Computed values

Formula & Symmetry & Functional & Result \\
\hline
NaIn4GeSb3 & P-43m & r²SCAN+rVV10 & magnetic moment per formula unit 0.00 μB \\
K2Cr4O9 & P4_2/m & r2SCAN meta-GGA & net moment per formula unit 0.00 μB \\